Simulation summary

| Crystal | Symmetry | Method | Remark | Result |
|---|---|---|---|---|
| ZrWSi | Pnma | DFT (r2SCAN) | - | net moment per formula unit 0.00 μB |
| Fr3MnBr5 | I4/mcm | r2SCAN+U+rVV10 | - | net magnetic moment 5.00 μB/formula unit |
| Hf5Ga3H | P63/mcm | DFT (r2SCAN) | - | total magnetic moment 0.00 μB/formula unit |
| KFe2Sb2 | I4/mmm | WC | another spin order may be lower | net moment 4.09 μB/formula unit |
| Ca6CBi2O | Fm-3m | r2SCAN+rVV10 | - | magnetic moment 0.00 μB/formula unit |
| AgCrVO4 | Pma2 | r2SCAN+U | the magnetic order is undecided | net moment 0.79 μB/formula unit |
| Ba7CrNb4V4O24 | C2 | hybrid DFT (HSE06) | - | total magnetic moment 0.00 μB/formula unit |
| Tl2Zn3Se4 | Pmc21 | DFT (r2SCAN) | - | net magnetic moment per formula unit 0.00 μB |